{"compound": "tetragonal intermetallic NiPtAl₂", "space_group": "P4/mmm, tetragonal", "method": "PET-OMAD-S (machine-learned potential)", "remark": "doubtful: the cell and its end members may not have kept one structure", "excess enthalpy over a mechanical mixture of Pm-3m NiAl and Pm-3m PtAl [meV atom⁻¹]": 10.94}